Computed values

When NiGa<sub>5</sub> in No. 140 is calculated with r²SCAN, the constant-volume heat capacity at 50 K is 54.6 J/(mol K), the constant-volume heat capacity at 100 K is 107.4 J/(mol K), the constant-volume heat capacity at 200 K is 136.8 J/(mol K), the constant-volume heat capacity at 298 K is 143.4 J/(mol K), the constant-volume heat capacity at 600 K is 148.2 J/(mol K) and the constant-volume heat capacity at 1000 K is 148.8 J/(mol K).
When TbAgTe2 in P-421m is calculated with r²SCAN+rVV10, the constant-volume heat capacity at 50 K is 58.0 J/(mol K), the constant-volume heat capacity at 100 K is 84.8 J/(mol K), the constant-volume heat capacity at 200 K is 95.6 J/(mol K), the constant-volume heat capacity at 298 K is 98.0 J/(mol K), the constant-volume heat capacity at 600 K is 99.2 J/(mol K) and the constant-volume heat capacity at 1000 K is 99.6 J/(mol K).
When BaAg2TiS4 in I222 is calculated with r²SCAN, the constant-volume heat capacity at 50 K is 80.8 J/(mol K), the constant-volume heat capacity at 100 K is 128.8 J/(mol K), the constant-volume heat capacity at 200 K is 169.6 J/(mol K), the constant-volume heat capacity at 298 K is 184.0 J/(mol K), the constant-volume heat capacity at 600 K is 195.2 J/(mol K) and the constant-volume heat capacity at 1000 K is 198.4 J/(mol K).
We ran r²SCAN on cubic Laves phase ThRu<sub>2</sub> and found that its constant-volume heat capacity at 50 K is 37.5 J/(mol K), its constant-volume heat capacity at 100 K is 60.0 J/(mol K), its constant-volume heat capacity at 200 K is 70.5 J/(mol K), its constant-volume heat capacity at 298 K is 72.9 J/(mol K), its constant-volume heat capacity at 600 K is 74.4 J/(mol K) and its constant-volume heat capacity at 1000 K is 74.7 J/(mol K).
When AgAlGe2O6 in C2/c is calculated with r²SCAN, the constant-volume heat capacity at 50 K is 41 J/(mol K), the constant-volume heat capacity at 100 K is 86 J/(mol K), the constant-volume heat capacity at 200 K is 146 J/(mol K), the constant-volume heat capacity at 298 K is 180 J/(mol K), the constant-volume heat capacity at 600 K is 225 J/(mol K) and the constant-volume heat capacity at 1000 K is 239 J/(mol K).
We ran r²SCAN+rVV10 on CsAuS in No. 63 and found that its constant-volume heat capacity at 50 K is 42.3 J/(mol K), its constant-volume heat capacity at 100 K is 56.1 J/(mol K), its constant-volume heat capacity at 200 K is 67.5 J/(mol K), its constant-volume heat capacity at 298 K is 71.1 J/(mol K), its constant-volume heat capacity at 600 K is 73.8 J/(mol K) and its constant-volume heat capacity at 1000 K is 74.4 J/(mol K).
When TiRhSi in Pnma is calculated with r²SCAN, the constant-volume heat capacity at 50 K is 11.7 J/(mol K), the constant-volume heat capacity at 100 K is 34.8 J/(mol K), the constant-volume heat capacity at 200 K is 58.2 J/(mol K), the constant-volume heat capacity at 298 K is 66.3 J/(mol K), the constant-volume heat capacity at 600 K is 72.6 J/(mol K) and the constant-volume heat capacity at 1000 K is 74.1 J/(mol K).
When SrZnAsF in P4/nmm is calculated with r²SCAN, the constant-volume heat capacity at 50 K is 29.6 J/(mol K), the constant-volume heat capacity at 100 K is 64.0 J/(mol K), the constant-volume heat capacity at 200 K is 87.6 J/(mol K), the constant-volume heat capacity at 298 K is 94.0 J/(mol K), the constant-volume heat capacity at 600 K is 98.4 J/(mol K) and the constant-volume heat capacity at 1000 K is 99.2 J/(mol K).
When Ca3P4 in Fdd2 is calculated with r²SCAN, the constant-volume heat capacity at 50 K is 30.8 J/(mol K), the constant-volume heat capacity at 100 K is 89.6 J/(mol K), the constant-volume heat capacity at 200 K is 142.1 J/(mol K), the constant-volume heat capacity at 298 K is 158.2 J/(mol K), the constant-volume heat capacity at 600 K is 170.1 J/(mol K) and the constant-volume heat capacity at 1000 K is 172.9 J/(mol K).
When AgCu2SiF8 in P-1 is calculated with r²SCAN, the constant-volume heat capacity at 50 K is 70 J/(mol K), the constant-volume heat capacity at 100 K is 131 J/(mol K), the constant-volume heat capacity at 200 K is 206 J/(mol K), the constant-volume heat capacity at 298 K is 245 J/(mol K), the constant-volume heat capacity at 600 K is 282 J/(mol K) and the constant-volume heat capacity at 1000 K is 293 J/(mol K).
When Dy<sub>2</sub>OS<sub>2</sub> in No. 62 is calculated with r²SCAN, the constant-volume heat capacity at 50 K is 28.5 J/(mol K), the constant-volume heat capacity at 100 K is 63.5 J/(mol K), the constant-volume heat capacity at 200 K is 97.5 J/(mol K), the constant-volume heat capacity at 298 K is 110.5 J/(mol K), the constant-volume heat capacity at 600 K is 120.5 J/(mol K) and the constant-volume heat capacity at 1000 K is 123.0 J/(mol K).
We ran r²SCAN+U on InCrF<sub>4</sub> in No. 15 and found that its constant-volume heat capacity at 50 K is 34.8 J/(mol K), its constant-volume heat capacity at 100 K is 69.6 J/(mol K), its constant-volume heat capacity at 200 K is 109.8 J/(mol K), its constant-volume heat capacity at 298 K is 127.2 J/(mol K), its constant-volume heat capacity at 600 K is 143.4 J/(mol K) and its constant-volume heat capacity at 1000 K is 147.0 J/(mol K).